DFT results

When MnNaF<sub>4</sub> (I4<sub>1</sub>md, #109) is calculated with r²SCAN, the volume of the unit cell (24 atoms) is 312.7 Å³.

We ran optB86b-vdW on Hg<sub>3</sub>GeF<sub>6</sub> (R-3, #148) and found that its volume of the unit cell (hexagonal axes) is 513.6 Å³ and its number of formula units Z is 3.

We ran r²SCAN on Mn3Rh4PdAgIn3 (P4/nmm) and found that its volume of the unit cell (Z = 2) is 381.4 Å³.

When claudetite (As2O3) (P21/c) is calculated with optB86b-vdW, the volume of the unit cell (20 atoms) is 312.6 Å³.

We ran r²SCAN on ThBaSb<sub>2</sub> (R-3m, #166) and found that its volume of the unit cell (hexagonal axes) is 456.9 Å³ and its number of formula units Z is 3.

When ZnSnSe<sub>2</sub> (R3m, #160) is calculated with rev-vdW-DF2, the volume of the unit cell (hexagonal axes, 12 atoms) is 331.8 Å³.

We ran r²SCAN on PtNi<sub>3</sub>Mg<sub>2</sub> (Cmcm, #63) and found that its volume of the unit cell (24 atoms) is 333.1 Å³.

We ran HSE on Sc<sub>2</sub>Sr<sub>3</sub>O<sub>5</sub>Cl<sub>2</sub> (Cmmm, #65) and found that its volume of the unit cell (24 atoms) is 457.4 Å³.

When bcc Rb is calculated with r²SCAN, the volume of the unit cell (2 atoms) is 189.3 Å³.

We ran HSEsol on Au<sub>2</sub>Pt<sub>4</sub>CdMg<sub>5</sub> (I4/mmm, #139) and found that its volume of the unit cell is 385.1 Å³ and its number of atoms in the cell is 24.

We ran MACE-MPA-0+D3(BJ) (machine-learned potential) on Sc<sub>2</sub>Lu<sub>2</sub>S<sub>3</sub>O<sub>4</sub> (Amm2, #38) and found that its volume of the unit cell (22 atoms) is 324.5 Å³.

We ran PET-MAD-S 1.6 (machine-learned potential) on ZrCuSiAs (P4/nmm) and found that its volume of the unit cell (Z = 2) is 129.6 Å³.